Formula; Symmetry; Method; Result
CaB4O7; P21/c; rev-vdW-DF2; "unit cell volume 949.4 Å³; number of formula units Z 8"
Pb2TiRuO6; Pm; HSE06+D3; "unit cell volume (Z = 1) 137.1 Å³; volume per atom 13.71 Å³"
CsKSbF6; P3m1, no. 156; DFT-PBEsol; "unit cell volume 161.7 Å³; number of formula units Z 1"
Zn2In2O5; P6_3/mmc, no. 194; DFT-r2SCAN; unit cell volume (Z = 2) 232.2 Å³